- Zr2NiSn in P21/m: r2SCAN E_f -0.47 eV/atom
- manganese metagermanate (MnGeO3) in Pmma: HSE06 (remark: not the ground state; doubtful: it includes the strain energy of another functional's geometry) E_f -1.76 eV/atom